Sn$_2$Tm$_2$O$_7$ in Fd$\bar{3}$m, no. 227 by r2SCAN -> average ħω_LO 58 meV
ZnTiSb2O6 in P1 by r2SCAN -> average ħω_LO 54 meV
HoHO in F$\bar{4}$3m, no. 216 by r2SCAN -> average ħω_LO 87 meV
γ-GaSe in R3m by r2SCAN+rVV10 and r2SCAN -> average ħω_LO 31 meV
YBiB$_2$O$_6$ in R$\bar{3}$, no. 148 by r2SCAN -> average ħω_LO 55 meV
GaBaAsO in P6$_3$mc, no. 186 by r2SCAN -> average ħω_LO 35 meV
CaP in P$\bar{6}$2m, no. 189 by r2SCAN -> average ħω_LO 38 meV
GaS in R$\bar{3}$m, no. 166 by r2SCAN+rVV10 and r2SCAN -> average ħω_LO 43 meV
57R-SiC by r2SCAN -> average ħω_LO 121 meV
AsS$_5$F in P1, no. 1 by r2SCAN+rVV10 and r2SCAN -> average ħω_LO 29 meV
HoN in Fm-3m by r2SCAN -> average ħω_LO 66 meV